CdPbSn2S3Se (Pm, no. 6); PET-OMAD-S (machine-learned potential); lowest zone-center optical phonon frequency (negative if imaginary): 26.84 1/cm
H4SnNI3 (R3), on the lattice of H4SnNBr3; hybrid DFT (HSE06); lowest zone-center optical phonon frequency (negative if imaginary): 32.11 1/cm
CaTiIrIn (F-43m); DFT-PBEsol; lowest zone-center optical phonon frequency (negative if imaginary): 129.3 1/cm; double refraction (ne − no): 0.000
Be2Zn3S4Te (R3m, no. 160); PET-OMAD-S (machine-learned potential); lowest zone-center optical phonon frequency (negative if imaginary): 47.47 1/cm; Tr(κL)/3 at 300 K: 22.17 W/(m K); lattice thermal conductivity perpendicular to the c axis at 300 K: 24.92 W/(m K); lattice thermal conductivity parallel to c (300 K): 16.68 W/(m K); average lattice thermal conductivity of the isotopically pure crystal at 300 K: 24.09 W/(m K)
Pt2P3N (P21, no. 4), -3% uniaxial strain along [010]; DFT (r2SCAN); lowest zone-center optical phonon frequency (negative if imaginary): 117.6 1/cm
Zn2InBi2 (I4/mmm, no. 139); hybrid DFT (HSE06); lowest zone-center optical phonon frequency (negative if imaginary): 42.62 1/cm
Mg2CdNi3Zn2 (Immm, no. 71); SevenNet-0 (machine-learned potential); lowest zone-center optical phonon frequency (negative if imaginary): 64.72 1/cm
HfAsBi (P4/nmm, no. 129); PET-MAD-S 1.6 (machine-learned potential); lowest zone-center optical phonon frequency (negative if imaginary): 24.95 1/cm
Mg2HfZrAu4 (P4/mmm, no. 123); DFT-PBEsol; lowest zone-center optical phonon frequency (negative if imaginary): 33.26 1/cm; ρab (phonon-limited, 300 K): 24.89 μΩ cm; ρc (phonon-limited, 300 K): 24.81 μΩ cm; electron-phonon mass enhancement parameter λ: 0.601; electronic MFP λe (T = 300 K): 5.128 nm
HfSn3Zr4N2 (Fmmm, no. 69), on the lattice of HfTi3Zr4N2; DFT (r2SCAN); lowest zone-center optical phonon frequency (negative if imaginary): -49.13 1/cm
Ba2LaBiO6 (C2/m), -3% uniaxial strain along [010]; DFT-PBEsol; lowest zone-center optical phonon frequency (negative if imaginary): 48.30 1/cm
ZrRuCoGa (F-43m, no. 216); hybrid DFT (HSE06); lowest zone-center optical phonon frequency (negative if imaginary): 195.1 1/cm
TaSnSe2 (P-6m2), -2.25% uniaxial strain along [1-100], other dimensions held; rev-vdW-DF2; lowest zone-center optical phonon frequency (negative if imaginary): 26.82 1/cm
CsH2I (Pmmn, no. 59); r²SCAN+D3(BJ) (remark: doubtful); lowest zone-center optical phonon frequency (negative if imaginary): -186.9 1/cm
TaPtAl (I4mm, no. 107); PET-OMat-S (machine-learned potential); lowest zone-center optical phonon frequency (negative if imaginary): 101.7 1/cm
In2Te (C2/m, no. 12), -1.5% biaxial strain in the (001) plane; DFT (r2SCAN); lowest zone-center optical phonon frequency (negative if imaginary): 22.51 1/cm
Ba4SeTe3 (Pmmm), -2.4% biaxial strain in the (001) plane; DFT (r2SCAN); lowest zone-center optical phonon frequency (negative if imaginary): 39.24 1/cm; average ε∞: 5.301; polarization-averaged long-wavelength refractive index: 2.302
CdI2-type SiS2 (P-3m1), +1% uniaxial strain along [11-20], other dimensions held; HSE06+D3; lowest zone-center optical phonon frequency (negative if imaginary): 239.8 1/cm
Ni3In2Bi (P-6m2); HISS; lowest zone-center optical phonon frequency (negative if imaginary): 85.34 1/cm
InAlAsBi (P2221); PET-MAD-S 1.6 (machine-learned potential); lowest zone-center optical phonon frequency (negative if imaginary): 37.53 1/cm
Sr4Ga2Al (R-3m, no. 166); SevenNet-0 (machine-learned potential); lowest zone-center optical phonon frequency (negative if imaginary): -30.57 1/cm
AgSeF6 (Fm-3m, no. 225), on the lattice of AgTeF6; PET-MAD-S 1.6 (machine-learned potential); lowest zone-center optical phonon frequency (negative if imaginary): 57.58 1/cm
InGa3Te2Se2 (R3m, no. 160); r²SCAN+D4; lowest zone-center optical phonon frequency (negative if imaginary): 17.18 1/cm
Ag3VS2Se2 (Cmm2, no. 35); DFT (r2SCAN); lowest zone-center optical phonon frequency (negative if imaginary): 33.51 1/cm